DFT results

When CdCu8Mg7P8 (Pm) is calculated with r2SCAN, the magnetic moment is 0.00 μB/formula unit.

We ran HSE06+D3 on CsErCdTe3 (Cmcm) (remark: 4f moments left out) and found that its magnetic moment is 0.00 μB per formula unit.

We ran r2SCAN on Bi9Sn4Cu3Ni10Zr10 (R3) and found that its net moment per formula unit is 0.00 μB.

When Co8Fe (I4/mmm) is calculated with r2SCAN, the net moment per formula unit is 17.44 μB.

We ran r2SCAN on CrAs2 (Pnnm) (remark: not the ground state) and found that its total magnetic moment is 2.87 μB/formula unit.

When MnRbKF5 (Pmmm) is calculated with optB88-vdW+U+SOC (remark: another spin order may be lower), the total magnetic moment per formula unit is 4.00 μB.

We ran r2SCAN on CrNaGe2O6 (C2/c) and found that its magnetic moment is 3.0 μB per formula unit.

When barite-type PbSO4 is calculated with r2SCAN, the net magnetic moment is 0.00 μB/formula unit.

When HfNi2Sb (P6_3/mmc) is calculated with r2SCAN, the total magnetic moment is 0.00 μB/formula unit.

When VMoSe4 (Cmmm) is calculated with r²SCAN+rVV10 (remark: another spin order may be lower), the total magnetic moment is 1.69 μB per formula unit.

We ran r2SCAN on CrFeCoO4 (Imma) and found that its total spin moment is 1.00 μB/formula unit.

When Mn2Si (P4/nmm) is calculated with r2SCAN, the net magnetic moment is 0.00 μB per formula unit.

We ran r²SCAN+rVV10 on K6MgTe4 (P63mc) and found that its net moment per formula unit is 0.00 μB.

When In2PtCoLa6 (P-1) is calculated with r2SCAN, the total magnetic moment is 0.00 μB per formula unit.

When Zn4Ni3Ta3Cs6As10 (P-4m2) is calculated with r²SCAN+rVV10, the magnetic moment is 0.00 μB per formula unit.

When NiAg2F6 (I-4) is calculated with r²SCAN+U, the net magnetic moment is 0.00 μB/formula unit.